Simulation summary

| crystal | symmetry | functional | remark | result |
|---|---|---|---|---|
| AgCo₃In₄Ni₃Pd | Pm | r2SCAN | another spin order may be lower | magnetic moment per formula unit 5.82 μB |
| CuGdLaO₄ | I4mm | PBEsol | other calculations of this phase find no net moment | net moment 7.00 μB/formula unit |